SbO2F [Cc], S_F | HSE06 (remark: further charges may be stable) | (+3/+1) thermodynamic transition level above the valence band edge: 1.50 eV | (+3/+1) thermodynamic transition level below the conduction band edge: 1.74 eV | (+1/0) thermodynamic transition level above the valence band edge: 2.72 eV | (+1/0) thermodynamic transition level below the conduction band edge: 0.51 eV | (0/-1) thermodynamic transition level above the valence band edge: 2.75 eV | (0/-1) thermodynamic transition level below the conduction band edge: 0.49 eV
Ge3Sb4Te3 [R3m] | HSE06 | calculated bandgap: 0.19 eV
Ta2FeNi [Amm2] | r2SCAN | average interband ε₂ between 800 and 2500 nm: 47
Ca3Cu6Ga5 [Immm] | r2SCAN | electronic density of states at the Fermi level N(EF): 0.37 per eV per atom
HfZr2PdNi3As4 [Pm] | SevenNet-l3i5 (machine-learned potential) | formation enthalpy: -0.79 eV atom⁻¹
MnFe2Ni [I4/mmm] | r2SCAN | average interband ε₂ between 800 and 2500 nm: 29
Ca2AcPI4 [P3m1] | r2SCAN+U ΔSCF, scaled to measurement | estimated lowest 4f→5d absorption energy of Ce³⁺: 2.43 eV
Sr2Cu5Zn5 [Pmmm] | r2SCAN | average Bader charge of Sr: 1.32 e | average Bader charge of Cu: -0.36 e | average Bader charge of Zn: -0.17 e